DFT results

crystal; space group; system; functional; result
cubic Ba₄CrPa₃O₁₂; #229; -; r2SCAN; magnetization M 0.05 Bohr magnetons per atom
tetragonal Sr₂ZnIn₈; #123; -; r2SCAN; "ε_2 at 0.5 eV excluding the intraband (Drude) term 159; ε_2 at 0.75 eV excluding the intraband (Drude) term 86; ε_2 at 1 eV excluding the intraband (Drude) term 51; ε_2 at 1.25 eV excluding the intraband (Drude) term 47; ε_2 at 1.5 eV excluding the intraband (Drude) term 31; ε_2 at 2 eV excluding the intraband (Drude) term 15"
tetragonal Y₂Cu₂Sb; #127; -; r2SCAN; "free-carrier plasma frequency 2.98 eV; square root of the mean-square Fermi velocity 3.42 ×10⁵ m/s; product of electrical resistivity ρ and carrier mean free path λ 24.0 ×10⁻¹⁶ Ω m²; minimum plasma frequency 2.56 eV; plasma frequency along the direction where it is highest 3.67 eV; ρ × λ (best axis) 15.8 ×10⁻¹⁶ Ω m²"
monoclinic CaPt₂Bi₂; #11; -; r2SCAN+rVV10; "abs. cross section per particle volume (small sphere in water, 400–700 nm) 17 μm²/μm³; abs. cross section per particle volume (small sphere in water, 700–1350 nm) 6.1 μm²/μm³"
monoclinic Hf₄Ti₂In₃N₃; #15; -; r2SCAN; "electron occupation of the 5d subshell per hafnium atom 2.8; occupied Hf 5d band centre relative to E_F -3.14 eV; electron occupation of the 3d subshell per titanium atom 2.7; occupied Ti 3d band centre relative to E_F -2.30 eV; electron occupation of the 5s subshell per indium atom 1.1; occupied In 5s band centre relative to E_F -6.02 eV"
CoCrO3; R-3; -; HSE06; magnitude of the largest Cr magnetic moment within atomic spheres 2.40 Bohr magnetons
cubic TiVWAl; #216; -; r2SCAN; "abs. cross section per particle volume (small sphere in water, 400–700 nm) 10 μm²/μm³; abs. cross section per particle volume (small sphere in water, 700–1350 nm) 3.6 μm²/μm³"
trigonal Hf₄CNS₂; #164; -; r2SCAN; cell volume per atom 14.6 Å³/atom
rhombohedral MgCdTeSe; #160; fluorine substitutional on selenium, Δμ at the growth limit of lowest defect ΔH_f; r2SCAN+rVV10 with HSE06 band edges; "defect formation energy at the valence band maximum (q = +1) 0.88 eV; defect formation energy at the valence band maximum (q = 0) 2.17 eV; defect formation energy at the valence band maximum (q = -1) 3.00 eV"
tetragonal ordered Fr₂Te₀.₅Se₀.₅; #123; -; r2SCAN+rVV10; "francium electric field gradient (V_zz) 4.76 ×10²¹ V/m²; η of the EFG at Fr 0.48; tellurium electric field gradient (V_zz) 1.19 ×10²¹ V/m²; η of the EFG at Te 0.00; selenium electric field gradient (V_zz) -0.60 ×10²¹ V/m²; η of the EFG at Se 0.00"
monoclinic BaZnMoF₇; #14; -; r2SCAN+U; K_0 59 GPa
rhombohedral BaAgSb; #160; -; r2SCAN+rVV10; "in-plane (ab) hole effective mass 0.19 mₑ; c-axis hole effective mass 1.5 mₑ"